DFT results

Task: estimate the rev-vdW-DF2 result for YWN3 (R3c).
Answer: unit cell volume (hexagonal axes, Z = 6) 363.0 Å³

Task: estimate the r2SCAN+rVV10 result for Zn2GaO3(NO3) (P-1).
Answer: unit cell volume 237.0 Å³ and number of formula units Z 2